Sn2GeS3Se3 [P3m1] by HSE06+D3(BJ) => unit-cell volume (Z = 1) 199.2 Å³, volume per atom 22.13 Å³
3R-NbS2 [R3m] by r2SCAN+D3(BJ) => unit cell volume (hexagonal axes) 174.3 Å³, number of formula units Z 3
CClN [Imm2] by r2SCAN+D4 => cell volume V (6 atoms) 130.5 Å³
In5S7 [C2/m] by DFT-r2SCAN => unit cell volume (24 atoms) 548.6 Å³, volume per atom 22.86 Å³
BaSrH3NSe6 [P-62c] by DFT-PBE => unit cell volume 571.2 Å³, number of formula units Z 2
Ti3V3Pt2 [R32] by DFT-PBEsol => unit-cell volume (hexagonal axes, Z = 3) 345.1 Å³
CsCrCl4 [C2/c] by DFT-PBE => unit cell volume (Z = 4) 939.8 Å³
Cr8Co [C2/m] by DFT-PBEsol => conventional cell volume (18 atoms) 199.3 Å³
PbTiO2Te [P4/mmm] by DFT-PBE => volume of the conventional unit cell 94.83 Å³, number of atoms in the cell 5
TeSe2 [P41212] by DFT-r2SCAN => unit-cell volume 381.1 Å³, number of atoms in the cell 12
ZnSe [Fm-3m] by DFT-PBEsol => unit cell volume 146.9 Å³, number of atoms in the cell 8
In2CO [R-3m] by MACE-MPA-0 (machine-learned potential) => unit-cell volume (hexagonal axes, Z = 3) 169.5 Å³
PbHg4S5 [I4/mmm] by DFT-PBEsol => cell volume 427.8 Å³, number of atoms in the cell 20
Mg3H4O [P3m1] by DFT-r2SCAN => volume of the conventional unit cell (Z = 1) 87.76 Å³, volume per atom 10.97 Å³
Hg2ZnTe3 [C2] by DFT-PBEsol => cell volume 341.1 Å³, number of formula units Z 2
Ta5GaB2 [I4/mcm] by DFT-r2SCAN => unit-cell volume (Z = 4) 456.0 Å³